Simulation summary

According to r²SCAN, KCa7 [Fm-3m] has a width of the clear window above the lowest plasmon of 0.17 eV, a width of the hyperbolic range of photon energy of 0.00 eV, a chroma C* of 8, a lightness L* of 91, a redness a* of -2 and a yellowness b* of 7.
At the r2SCAN+rVV10 level, Na7TlSe2 [I4/mmm, no. 139] shows a width of the clear window above the lowest plasmon of 0.39 eV, a width of the hyperbolic range of photon energy of 1.17 eV, a chroma C* of 9, a lightness L* of 64, a redness a* of -9 and a yellowness b* of 0.00.
According to r2SCAN+rVV10, AgSrO2 [Cmcm] has a width of the clear window above the lowest plasmon of 0.34 eV, a width of the hyperbolic range of photon energy of 2.19 eV, a chroma C* of 28, a lightness L* of 68, a redness a* of -3 and a yellowness b* of 28.
According to r²SCAN, Li2Zr5Se8 [C2/m, no. 12] has a width of the clear window above the lowest plasmon of 0.00 eV, a width of the hyperbolic range of photon energy of 0.00 eV, a chroma C* of 9, a lightness L* of 51, a redness a* of -2 and a yellowness b* of -8.
At the r²SCAN level, Dy3Sc2S6 [C2/m, no. 12] shows a width of the clear window above the lowest plasmon of 0.00 eV, a width of the hyperbolic range of photon energy of 0.00 eV, a chroma C* of 33, a lightness L* of 43, a redness a* of 32 and a yellowness b* of 11.
According to r2SCAN+rVV10, CuSe [P-6m2, no. 187] has a width of the clear window above the lowest plasmon of 0.00 eV, a width of the hyperbolic range of photon energy of 0.28 eV, a chroma C* of 16, a lightness L* of 65, a redness a* of -12 and a yellowness b* of 10.
At the r²SCAN level, SrSbSeIF [P4/nmm] shows a width of the clear window above the lowest plasmon of 0.00 eV, a width of the hyperbolic range of photon energy of 1.48 eV, a chroma C* of 16, a lightness L* of 84, a redness a* of -4 and a yellowness b* of 16.
According to r²SCAN, KCaBe4As4 [Cmmm] has a width of the clear window above the lowest plasmon of 1.36 eV, a width of the hyperbolic range of photon energy of 1.36 eV, a chroma C* of 14, a lightness L* of 48, a redness a* of -4 and a yellowness b* of -13.
According to r2SCAN+rVV10, Lu5Hg2N5 [I4/mmm, no. 139] has a width of the clear window above the lowest plasmon of 0.01 eV, a width of the hyperbolic range of photon energy of 0.29 eV, a chroma C* of 1, a lightness L* of 66, a redness a* of 0.00 and a yellowness b* of 1.
At the r²SCAN level, NaSrNiGe [Cmcm, no. 63] shows a width of the clear window above the lowest plasmon of 0.00 eV, a width of the hyperbolic range of photon energy of 0.00 eV, a chroma C* of 14, a lightness L* of 78, a redness a* of -2 and a yellowness b* of 13.
According to r2SCAN+rVV10, Li3Lu2Te4 [R-3m, no. 166] has a width of the clear window above the lowest plasmon of 0.00 eV, a width of the hyperbolic range of photon energy of 0.48 eV, a chroma C* of 15, a lightness L* of 51, a redness a* of 1 and a yellowness b* of -14.
According to r²SCAN, MgAuGe [F-43m] has a width of the clear window above the lowest plasmon of 0.00 eV, a width of the hyperbolic range of photon energy of 0.00 eV, a chroma C* of 32, a lightness L* of 68, a redness a* of 29 and a yellowness b* of 12.
According to r²SCAN, Sr4Bi3Te [Pm-3m, no. 221] has a width of the clear window above the lowest plasmon of 0.00 eV, a width of the hyperbolic range of photon energy of 0.00 eV, a chroma C* of 16, a lightness L* of 39, a redness a* of 4 and a yellowness b* of -15.
At the r2SCAN+rVV10 level, LuHCl [P4/nmm, no. 129] shows a width of the clear window above the lowest plasmon of 0.20 eV, a width of the hyperbolic range of photon energy of 0.07 eV, a chroma C* of 9, a lightness L* of 65, a redness a* of -5 and a yellowness b* of -8.
According to r²SCAN, Li2ZnIn2 [I41/amd] has a width of the clear window above the lowest plasmon of 0.00 eV, a width of the hyperbolic range of photon energy of 0.00 eV, a chroma C* of 35, a lightness L* of 74, a redness a* of 33 and a yellowness b* of 11.
At the r²SCAN level, Li3Au3GeBi2 [Imm2, no. 44] shows a width of the clear window above the lowest plasmon of 0.00 eV, a width of the hyperbolic range of photon energy of 0.00 eV, a chroma C* of 39, a lightness L* of 83, a redness a* of -4 and a yellowness b* of 38.